Simulation summary

C5H4O2S3 [P21/c]
functional: r²SCAN+rVV10 shifted to the HSE06 gap
theoretical onset above band gap: 0.01 eV
onset of direct absorption at 10 per μm: 2.70 eV
direct absorption at 589 nm: 0.00 per μm
efficiency of an ideal solar cell 0.5 μm thick by direct absorption: 10.7 %

KPuS2 [R-3m, No. 166]
functional: r²SCAN+rVV10 shifted to the HSE06 gap
theoretical onset above band gap: 0.65 eV
onset of direct absorption at 10 per μm: 2.56 eV
direct absorption at 589 nm: 0.00 per μm
efficiency of an ideal solar cell 0.5 μm thick by direct absorption: 10.6 %

MnSbPoO6 [Cc, No. 9]
functional: r²SCAN+U shifted to the HSE06 gap
theoretical onset above band gap: 0.14 eV
onset of direct absorption at 10 per μm: 2.86 eV
direct absorption at 589 nm: 0.00 per μm
efficiency of an ideal solar cell 0.5 μm thick by direct absorption: 7.3 %

C18H12 [P21/c, No. 14]
functional: r²SCAN+rVV10 shifted to the HSE06 gap
theoretical onset above band gap: 0.20 eV
onset of direct absorption at 10 per μm: 2.35 eV
direct absorption at 589 nm: 0.00 per μm
efficiency of an ideal solar cell 0.5 μm thick by direct absorption: 13.1 %

RhMoO4 [I41md, No. 109]
functional: r²SCAN+U shifted to the HSE06 gap
theoretical onset above band gap: 0.25 eV
onset of direct absorption at 10 per μm: 1.78 eV
direct absorption at 589 nm: 30 per μm
efficiency of an ideal solar cell 0.5 μm thick by direct absorption: 24.3 %

C11H9AuCl3N [P-1, No. 2]
functional: r²SCAN+rVV10 shifted to the HSE06 gap
theoretical onset above band gap: 0.00 eV
onset of direct absorption at 10 per μm: 4.13 eV
direct absorption at 589 nm: 0.00 per μm
efficiency of an ideal solar cell 0.5 μm thick by direct absorption: 8.6 %

C16H8F6O6S2 [P-1]
functional: r²SCAN+rVV10 shifted to the HSE06 gap
theoretical onset above band gap: 0.01 eV
onset of direct absorption at 10 per μm: 2.55 eV
direct absorption at 589 nm: 0.00 per μm
efficiency of an ideal solar cell 0.5 μm thick by direct absorption: 10.9 %

Cu2HfTe2Se [C2/m, No. 12]
functional: r²SCAN shifted to the HSE06 gap
theoretical onset above band gap: 0.34 eV
onset of direct absorption at 10 per μm: 1.61 eV
direct absorption at 589 nm: 14 per μm
efficiency of an ideal solar cell 0.5 μm thick by direct absorption: 10.7 %

AgHgAsS3 [Cc, No. 9]
functional: r²SCAN shifted to the HSE06 gap
theoretical onset above band gap: 0.39 eV
onset of direct absorption at 10 per μm: 2.85 eV
direct absorption at 589 nm: 0.00 per μm
efficiency of an ideal solar cell 0.5 μm thick by direct absorption: 11.5 %

NaLi2VS4 [I-42m, No. 121]
functional: r²SCAN shifted to the HSE06 gap
theoretical onset above band gap: 0.29 eV
onset of direct absorption at 10 per μm: 2.79 eV
direct absorption at 589 nm: 0.00 per μm
efficiency of an ideal solar cell 0.5 μm thick by direct absorption: 7.7 %

CsAuSe2 [P4/mbm, No. 127]
functional: r²SCAN+rVV10 shifted to the HSE06 gap
theoretical onset above band gap: 0.46 eV
onset of direct absorption at 10 per μm: 2.54 eV
direct absorption at 589 nm: 0.33 per μm
efficiency of an ideal solar cell 0.5 μm thick by direct absorption: 14.4 %

Cs3LaCe2Te6 [C2/m, No. 12]
functional: r²SCAN+rVV10 shifted to the HSE06 gap
theoretical onset above band gap: 1.33 eV
onset of direct absorption at 10 per μm: 3.90 eV
direct absorption at 589 nm: 0.00 per μm
efficiency of an ideal solar cell 0.5 μm thick by direct absorption: 3.1 %

Hg3MoTe2F6 [C2/m, No. 12]
functional: r²SCAN+U+rVV10 shifted to the HSE06 gap
theoretical onset above band gap: 0.65 eV
onset of direct absorption at 10 per μm: 3.34 eV
direct absorption at 589 nm: 0.34 per μm
efficiency of an ideal solar cell 0.5 μm thick by direct absorption: 10.3 %

Cs2SrCaBi2 [P-4m2, No. 115]
functional: r²SCAN+rVV10 shifted to the HSE06 gap
theoretical onset above band gap: 0.28 eV
onset of direct absorption at 10 per μm: 2.27 eV
direct absorption at 589 nm: 3.8 per μm
efficiency of an ideal solar cell 0.5 μm thick by direct absorption: 21.4 %

CaAg2SnSe4 [I222, No. 23]
functional: r²SCAN+rVV10 shifted to the HSE06 gap
theoretical onset above band gap: 1.16 eV
onset of direct absorption at 10 per μm: 2.60 eV
direct absorption at 589 nm: 2.1 per μm
efficiency of an ideal solar cell 0.5 μm thick by direct absorption: 8.6 %

K4Tl3MnO8 [C2/m, No. 12]
functional: r²SCAN shifted to the HSE06 gap
theoretical onset above band gap: 0.73 eV
onset of direct absorption at 10 per μm: 4.07 eV
direct absorption at 589 nm: 0.0080 per μm
efficiency of an ideal solar cell 0.5 μm thick by direct absorption: 5.3 %